DFT results

Compound & Symmetry & Method & Result \\
\hline
Sc$_{2}$CuSb & Amm2, no. 38 & DFT (r2SCAN) & field gradient Vzz (Cu) -0.92 ×10²¹ V/m²; field gradient's asymmetry (Cu) 0.79; quadrupole coupling size (Cu) 4.89 MHz; highest NQR line (Cu) 2.69 MHz; field gradient Vzz (Sb) -6.33 ×10²¹ V/m²; field gradient's asymmetry (Sb) 0.54 \\
MgS$_{2}$O$_{6}$F$_{2}$ & P$\bar{3}$, no. 147 & r²SCAN+rVV10 & field gradient Vzz (Mg) 0.051 ×10²¹ V/m²; field gradient's asymmetry (Mg) 0.00; quadrupole coupling size (Mg) 0.248 MHz; highest NQR line (Mg) 0.074 MHz; field gradient Vzz (S) 8.02 ×10²¹ V/m²; field gradient's asymmetry (S) 0.00 \\
La$_{9}$ScMg$_{2}$ & P4/mmm, no. 123 & DFT (r2SCAN) & field gradient Vzz (Mg) 0.15 ×10²¹ V/m²; field gradient's asymmetry (Mg) 0.00; quadrupole coupling size (Mg) 0.721 MHz; highest NQR line (Mg) 0.216 MHz \\
ZrAuGe$_{2}$ & P4/nmm, no. 129 & DFT (r2SCAN) & field gradient Vzz (Zr) 0.07 ×10²¹ V/m²; field gradient's asymmetry (Zr) 0.00 \\